Computed values

TiGaAl2 (I4/mmm, tetragonal)
functional: r²SCAN
mean imaginary part of the interband dielectric function from 800 to 2500 nm: 15

interface of In0.25Al0.5625Ga0.1875As with AlAs, pseudomorphic on GaAs(001)
functional: HSE06 with spin–orbit coupling
conduction band lineup (second layer measured from the first layer): -0.165 eV
valence band lineup (first layer measured from the second layer): 0.358 eV
theoretical band gap Eg of the first layer: 1.779 eV
theoretical band gap Eg of the second layer: 1.971 eV

CsTl4I5 (Immm, orthorhombic), (010) surface, thickness t = 10.6 Å
functional: HSE
VBM depth below vacuum: 5.65 eV

LaPd2SbAs (P4/nmm)
functional: r²SCAN
mass density: 8.53 g/cm³

ZB gallium monoarsenide, complex formed by a Se-on-As substitution and a Si-on-Ga substitution
functional: r²SCAN
association energy for (Se_As–Si_Ga)•• formed from Se_As• + Si_Ga• (> 0 is attractive): -0.56 eV

Tb2O2Te (terbium oxide telluride) (I4/mmm, tetragonal), p-type conduction
functional: r2SCAN with spin–orbit coupling
peak relaxation-time-normalized power factor at room temperature: 38 ×10¹⁰ W/(m K² s)
peak relaxation-time-normalized power factor at 600 K: 84 ×10¹⁰ W/(m K² s)
peak relaxation-time-normalized power factor at 900 K: 130 ×10¹⁰ W/(m K² s)

ordered Sr0.5Ca0.5Pd (P4/mmm, tetragonal)
functional: r²SCAN
elastic constant C11: 74.2 GPa
elastic constant C12: 40.6 GPa
elastic constant C13: 40.9 GPa
elastic constant C33: 84.6 GPa
elastic constant C44: 20.2 GPa
elastic constant C66: 23.9 GPa

Sc2Se3 (scandium sesquiselenide) (C2/m, monoclinic), Li interstitial, at the defect's most favorable μ limit
functional: r2SCAN with HSE06 band edges
defect formation energy with EF halfway between the VBM and CBM: -0.73 eV